We ran HSE on CdZnGe2P4 in I-4 and found that its calculated smallest direct band-gap energy Eg,dir is 1.89 eV, its calculated Eg (with SOC) is 1.85 eV, its ρ is 4.36 g cm⁻³ and its formation energy with respect to competing phases is 10 meV/atom.

When Fr3NpF7 in Cm is calculated with HSE, the calculated smallest direct band-gap energy Eg,dir is 4.26 eV.

When La2O2(O2) in Immm is calculated with r2SCAN+rVV10, the calculated smallest direct band-gap energy Eg,dir is 3.36 eV.

We ran HSE on monoclinic Fe4OF7 in P2_1, monoclinic and found that its calculated smallest direct band-gap energy Eg,dir is 1.93 eV.